First-principles data

Compound	Symmetry	System	Functional	Remark	Result
Mo2Mn6P3 (molybdenum manganese phosphide)	#59	-	r2SCAN meta-GGA	-	density of states at the Fermi level 0.58 per eV per atom
BaSi6N8	#44	P dopant on a N site, 4c position, (x, y, z) = (0.22, 0, 0.54)	r²SCAN with HSE06 band edges	further charges may be stable	luminescence band width at 300 K for capture of an electron by the defect with charge +1 0.54 eV